Te5Se3O16 [Pm] / r2SCAN+D3(BJ) (remark: doubtful: the cell and its end members may not have kept one structure) / enthalpy of mixing ΔH_mix from the P42/mbc end members SeO2 and TeO2: -5.945 meV atom⁻¹